Computed values

[r2SCAN+U] Co3Nb(PO4)4 (Pm, monoclinic): electron density of states mass = 22 m_e, effective density of conduction states at 300 K = 2.5e+21 per cm³, distance to the next conduction band of its spin = 0.12 eV, hole density of states mass = 17 m_e, effective density of valence states at 300 K = 1.7e+21 per cm³, distance to the next valence band of its spin = 0.15 eV